Simulation summary

r²SCAN predicts that tetragonal Y₄ZrN₅ [I4/m, No. 87] has a unit cell volume of 279.8 Å³ and a number of formula units Z of 2.
r²SCAN gives tetragonal HoCo₂P₂ [I4/mmm, No. 139] a volume of the unit cell of 135.3 Å³ and a number of atoms in the cell of 10.
r²SCAN predicts that Sr2ZnCdO2Te2 [Cm] has a volume of the conventional unit cell of 400.2 Å³ and a number of atoms in the cell of 16.
BEEF-vdW predicts that cubic Li₂AuSi [F4̄3m, No. 216] has a volume of the unit cell of 227.7 Å³ and a number of atoms in the cell of 16.
rigid-ion Morse (force field) predicts that MgZnO2 [R-3m] has a unit cell volume (hexagonal axes) of 111.4 Å³, a number of formula units Z of 3 and a volume per atom of 9.286 Å³.
PET-OMAD-S (machine-learned potential) predicts that orthorhombic MgPbSn₂Te₄ [Cmmm, No. 65] has a unit cell volume of 483.9 Å³ and a number of formula units Z of 2.
r2SCAN+rVV10 gives ScB4 [P4/mbm] a unit cell volume (20 atoms) of 187.0 Å³.
r2SCAN+rVV10 predicts that rhombohedral ZnCl₂ [R3, No. 146] has a volume of the unit cell (hexagonal axes, Z = 9) of 745.2 Å³ and a volume per atom of 27.60 Å³.
r²SCAN predicts that monoclinic Sc₂Pt₃Zn [P2₁/m, No. 11] has a unit cell volume of 208.9 Å³ and a number of atoms in the cell of 12.
HSE predicts that BeAg2TiSe4 [I-4] has a unit cell volume (16 atoms) of 375.0 Å³.
r²SCAN predicts that Li2RhBi [F-43m] has a volume of the conventional unit cell of 261.4 Å³ and a number of formula units Z of 4.
r²SCAN gives YNbO4 [I-4m2] a unit-cell volume (12 atoms) of 176.6 Å³.
HSE predicts that hexagonal CuZn₂Ge [P6₃/mmc, No. 194] has a unit cell volume (Z = 2) of 124.6 Å³.
GGA-PBEsol predicts that RbLiCdTe2 [I-4m2] has a volume of the unit cell (10 atoms) of 312.1 Å³ and a volume per atom of 31.21 Å³.
GGA-PBE predicts that tetragonal Pb₂HfSnO₆ [P4/mmm, No. 123] has a unit cell volume (Z = 1) of 141.0 Å³.
r2SCAN+rVV10 predicts that monoclinic AgInI₄ [P2/c, No. 13] has a unit cell volume (12 atoms) of 426.1 Å³.
OFR2 gives CeNi [Cmcm] a volume of the conventional unit cell (Z = 4) of 155.3 Å³.
HSEsol predicts that Na2BaAs2 [I4/mmm] has a conventional cell volume (Z = 2) of 263.3 Å³.
MACE-MPA-0 (machine-learned potential) predicts that trigonal LaY₂TiO₆ [P3m1, No. 156] has a unit cell volume (Z = 1) of 135.9 Å³.
MACE-MPA-0 (machine-learned potential) gives tetragonal MgZn₄O₅ [I4̄, No. 82] a unit-cell volume of 247.2 Å³, a number of formula units Z of 2 and a volume per atom of 12.36 Å³.
GGA-PBEsol gives rhombohedral Rh₂Cu₃ [R3̄m, No. 166] a unit cell volume (hexagonal axes) of 186.0 Å³ and a number of atoms in the cell of 15.
MACE-MPA-0 (machine-learned potential) predicts that Cr3SnP [P-421m] has a unit cell volume (10 atoms) of 153.9 Å³ and a volume per atom of 15.39 Å³.
r²SCAN gives trigonal BaLaAuZnSi₂ [P3m1, No. 156] a conventional cell volume (Z = 1) of 150.2 Å³.
r2SCAN+U predicts that tetragonal Mg₃SnV₁₆O₃₆ [I4, No. 79] has a unit cell volume (112 atoms) of 1304 Å³.
HSE predicts that orthorhombic MgCd₂O₃ [Cmc2₁, No. 36] has a cell volume of 350.4 Å³ and a number of atoms in the cell of 24.
r2SCAN+rVV10 predicts that hexagonal MgAg₆Sn [P6̄m2, No. 187] has a unit-cell volume of 142.9 Å³ and a number of atoms in the cell of 8.
r2SCAN+rVV10 gives tetragonal CaTcSi [P4/nmm, No. 129] a cell volume (6 atoms) of 121.7 Å³.
GGA-PBEsol gives triclinic CsSiS₃ [P1̄, No. 2] a conventional cell volume (10 atoms) of 273.5 Å³.
PBE+U gives tetragonal Sr₂TiSnO₆ [P4/mmm, No. 123] a conventional cell volume of 130.8 Å³ and a number of formula units Z of 1.
GGA-PBEsol gives monoclinic TiV₂NbO₈ [P2/m, No. 10] a volume of the unit cell (12 atoms) of 125.6 Å³.
r²SCAN predicts that tetragonal BaCaGa [I4mm, No. 107] has a unit cell volume of 216.5 Å³, a number of formula units Z of 2 and a volume per atom of 36.08 Å³.
EAM (force field) gives tetragonal W₂PtAl₅ [P4/mmm, No. 123] a unit cell volume of 133.0 Å³, a number of atoms in the cell of 8 and a volume per atom of 16.62 Å³.